DFT results

formula	symmetry	case	method	enthalpy of formation [eV/atom]
LaZnSi	I41md	-	PBEsol	-0.65
BaPdP2	Cmcm	-	optPBE-vdW	-0.81
Y5BTe4	I4	-	r2SCAN+rVV10	-1.38
SmPS4	I41/acd	-	r²SCAN	-1.25
CsZnCdBO3Cl2	R3	-	mBEEF	-2.01
Y3Ni4As4	Immm	-	r²SCAN	-0.98
NaCuMgSnSe4	I-4	-	r²SCAN	-0.79
Mg4Ru2CuAg	P4/mmm	1/1 superlattice	HSE06	-0.07
DyTh3Pd12	P-3m1	-	r²SCAN	-0.98
Pd8InP2	C2/m	-	r²SCAN	-0.53
MgInSi	P-1	-	r²SCAN	-0.05
LaAuSb2	P4/nmm	-	vdW-DF-cx	-0.80
Mg4NiCu3	P4/mmm	-	r²SCAN	-0.06
Sn2GeSe6	R-3	-	rev-vdW-DF2	-0.26
InGa3Sb4	P-43m	-	r2SCAN+rVV10	-0.19
TaV2In	P63/mmc	-	r²SCAN	0.23